Simulation summary

Task: estimate the r2SCAN+rVV10 result for Sr2Au5Cd6O2 [I4/mmm].
Answer: formation energy -0.90 eV/atom

Q: What does r2SCAN+U+rVV10 give for orthorhombic CrOBr [Pmmn]?
A: The formation energy is -1.71 eV/atom.

Task: estimate the DFT (r2SCAN) result for rhombohedral K2Ni3Te4 [R-3m].
Answer: formation energy -0.51 eV/atom

Q: What does hybrid DFT (HSE06) give for monoclinic La2AuO2F3 [C2/m]?
A: The formation energy is -3.27 eV/atom.

Task: estimate the DFT (r2SCAN) result for orthorhombic YZnAlSi [Pmmm].
Answer: formation energy -0.35 eV/atom

Q: What does DFT (r2SCAN) give for hexagonal CaPb4(PO4)3(OH) [P63]?
A: The formation energy is -2.19 eV/atom.

Q: What does DFT (r2SCAN) give for CaCu2CdZn2 [Cmmm]?
A: The formation energy is -0.20 eV/atom.

Task: estimate the DFT-PBE result for orthorhombic CeCo5As3 [Cmcm].
Answer: formation energy -0.45 eV/atom

Task: estimate the DFT-PBEsol result for orthorhombic ZnPbS2 [Pmmn].
Answer: formation energy -0.49 eV/atom

Task: estimate the AM05 result for TaSiC2 [P-4m2] (remark: doubtful: it includes the strain energy of another functional's geometry).
Answer: formation energy 0.23 eV/atom

Q: What does DFT-PBEsol give for Cs2AgInCl6 double perovskite [Fm-3m]?
A: The formation energy is -1.44 eV/atom.

Q: What does r2SCAN+U give for tetragonal CsGaO2 [I-42d]?
A: The formation energy is -2.06 eV/atom.

Task: estimate the r2SCAN+rVV10 result for hexagonal MoO3 [P63/m].
Answer: formation energy -2.04 eV/atom
In experiments on MoO3 (Pnma), the formation enthalpy is -755 kJ/mol (298 K).

Q: What does DFT (r2SCAN) give for orthorhombic TbPdGe2 [Immm]?
A: The formation energy is -0.82 eV/atom.

Task: estimate the r2SCAN+rVV10 result for trigonal Ag17Te2 [P-3] (without spin polarization).
Answer: formation energy 0.01 eV/atom

Task: estimate the DFT-PBEsol result for trigonal GaAlP2 [P3m1].
Answer: formation energy -0.48 eV/atom

Task: estimate the DFT-PBEsol result for tetragonal Cd2HgS3 [I-4m2].
Answer: formation energy -0.47 eV/atom

Q: What does optB86b-vdW give for Mg2In2SeS4 [P-3m1]?
A: The formation energy is -0.97 eV/atom.

Task: estimate the DFT (r2SCAN) result for Ag3VO4 [C2/c].
Answer: formation energy -1.23 eV/atom

Task: estimate the rev-vdW-DF2 result for cubic VRuSi [F-43m].
Answer: formation energy -0.21 eV/atom

Task: estimate the DFT (r2SCAN) result for inverse perovskite La3InO.
Answer: formation energy -1.59 eV/atom

Task: estimate the r2SCAN+rVV10 result for Mg5As3H [R3m].
Answer: formation energy -0.46 eV/atom

Q: What does r2SCAN+rVV10 give for CuInAs2S6 [P31c]?
A: The formation energy is -0.25 eV/atom.

Q: What does DFT-PBE give for BaTiS3 [Cmc21]?
A: The formation energy is -1.70 eV/atom.

Task: estimate the WC result for trigonal AgCuIn2 [P-3m1].
Answer: formation energy 0.02 eV/atom

Q: What does DFT-PBEsol give for Hf3Ir [I-42m]?
A: The formation energy is -0.52 eV/atom.

Task: estimate the DFT (r2SCAN) result for orthorhombic Tl4BaV2O8 [Cmc21].
Answer: formation energy -2.08 eV/atom

Task: estimate the r2SCAN+U result for rhombohedral Bi2AlCrO6 [R3].
Answer: formation energy -2.10 eV/atom

Q: What does rev-vdW-DF2 give for Hf5SbTe4 [Amm2]?
A: The formation energy is -0.64 eV/atom.

Q: What does DFT (r2SCAN) give for MgAg8Sb [P4/m]?
A: The formation energy is -0.03 eV/atom.

Task: estimate the r2SCAN+rVV10 result for monoclinic Sn(BH4)2 [C2].
Answer: formation energy 0.04 eV/atom

Q: What does DFT (r2SCAN) give for orthorhombic HfMnAl [Amm2]?
A: The formation energy is -0.39 eV/atom.